Compound	Space group	Theory	Result
Sr3Sn2MoO9	C2/m	r2SCAN+U	number of electrons in occupied 5s states per Sn atom 0.6; VBM-referenced center of mass of the occupied Sn 5s partial DOS -8.22 eV; number of electrons in occupied 5p states per Sn atom 0.9; VBM-referenced center of mass of the occupied Sn 5p partial DOS -5.48 eV; number of electrons in occupied 4d states per Mo atom 3.8; VBM-referenced center of mass of the occupied Mo 4d partial DOS -3.93 eV
monoclinic Pb3(IO3)2Cl4	C2/c	DFT (r2SCAN)	number of electrons in occupied 6s states per Pb atom 2.0; VBM-referenced center of mass of the occupied Pb 6s partial DOS -5.31 eV; number of electrons in occupied 6p states per Pb atom 0.9; VBM-referenced center of mass of the occupied Pb 6p partial DOS -2.60 eV; number of electrons in occupied 5p states per I atom 2.3; VBM-referenced center of mass of the occupied I 5p partial DOS -5.12 eV
La2CoC	Immm	r2SCAN+rVV10	number of electrons in occupied 5d states per La atom 2.1; EF-referenced center of mass of the occupied La 5d partial DOS -1.81 eV; number of electrons in occupied 4f states per La atom 0.2; EF-referenced center of mass of the occupied La 4f partial DOS -1.77 eV; number of electrons in occupied 3d states per Co atom 7.7; EF-referenced center of mass of the occupied Co 3d partial DOS -1.96 eV
CeRu2CP	Cmcm	DFT (r2SCAN)	number of electrons in occupied 5d states per Ce atom 2.3; number of electrons in occupied 4f states per Ce atom 1.1; EF-referenced center of mass of the occupied Ce 4f partial DOS -0.70 eV; number of electrons in occupied 4d states per Ru atom 7.2; EF-referenced center of mass of the occupied Ru 4d partial DOS -3.24 eV; number of electrons in occupied 2p states per C atom 2.9